First-principles data

Q: What does MACE-MPA-0 (machine-learned potential) give for CdSi₂ (No. 166)?
A: The cell volume V (hexagonal axes, Z = 3) is 185.4 Å³.

Task: estimate the DFT (r2SCAN) result for Nd2Pt8Si (Amm2).
Answer: cell volume V 405.7 Å³ and number of formula units Z 2

Q: What does PET-OMAD-S (machine-learned potential) give for AlCu (P21/m)?
A: The cell volume V is 53.26 Å³ and the number of atoms in the cell is 4.

Q: What does DFT (r2SCAN) give for Er₂Ir₂In (No. 71)?
A: The unit cell volume is 208.5 Å³ and the number of atoms in the cell is 10.

Task: estimate the hybrid DFT (HSE06) result for CuBi₂CrO₆ (No. 12).
Answer: conventional cell volume 241.3 Å³ and number of formula units Z 2

Task: estimate the HSE06+D3 result for Y2CBr2 (R-3m).
Answer: unit cell volume (hexagonal axes, 15 atoms) 358.7 Å³

Task: estimate the AM05 result for HfTi3P2 (I4mm).
Answer: volume of the unit cell 179.5 Å³, number of atoms in the cell 12 and volume per atom 14.96 Å³

Q: What does DFT (r2SCAN) give for Fe₅Ga₂Al (No. 139)?
A: The unit-cell volume is 201.3 Å³ and the number of atoms in the cell is 16.